r2SCAN+U+rVV10 run on ungemachite (K3Na8Fe(NO3)2(SO4)6·6H2O) finished: unit cell volume (hexagonal axes) = 2472 Å³, number of atoms in the cell = 204
DFT-HSE06 run on Al4Pt2GaSi (P-6m2, No. 187) finished: unit-cell volume (Z = 1) = 127.5 Å³
DFT-PBEsol run on dichromium carbide (I4/mcm, No. 140) finished: volume of the unit cell (12 atoms) = 104.7 Å³
DFT-r2SCAN run on GeSi8C (R3m, No. 160) finished: cell volume V (hexagonal axes) = 552.0 Å³, number of formula units Z = 3
DFT-PBEsol run on Ti2Sn (I4/mmm, No. 139) finished: unit cell volume (6 atoms) = 106.6 Å³, volume per atom = 17.77 Å³
DFT (LDA) run on Fe2NiSn3 (Cmmm, No. 65) finished: unit cell volume (Z = 2) = 196.8 Å³
DFT-r2SCAN run on Zr3SnO (Pm-3m, No. 221) finished: cell volume (5 atoms) = 90.79 Å³
DFT-r2SCAN run on MgAgInSeS2 (Cm) finished: cell volume (Z = 2) = 300.6 Å³, volume per atom = 25.05 Å³
r2SCAN+D3(BJ)-ATM run on GaAl4N5 (Imm2, No. 44) finished: unit cell volume = 210.8 Å³, number of formula units Z = 2
DFT-PBEsol run on WRu2In (P4/mmm, No. 123) finished: unit-cell volume (4 atoms) = 61.91 Å³
HSEsol run on cubic Laves phase CaRh2 finished: volume of the conventional unit cell (Z = 8) = 408.4 Å³
PET-MAD-S 1.6 (machine-learned potential) run on TaTi3Si4 (Pmmm, No. 47) finished: unit cell volume (8 atoms) = 118.1 Å³
DFT-PBEsol run on FePt2Co6 (C2/m, No. 12) finished: unit cell volume (Z = 2) = 210.8 Å³, volume per atom = 11.71 Å³
DFT-HSE06 run on Ba2ReH7 (Cm) finished: cell volume (20 atoms) = 287.1 Å³
r2SCAN+rVV10 run on GaSb3Se4Te2 (R3m, No. 160) finished: unit cell volume (hexagonal axes, 30 atoms) = 821.9 Å³
DFT-PBE run on InGaN2 (P-6m2, No. 187) finished: unit cell volume = 54.47 Å³, number of atoms in the cell = 4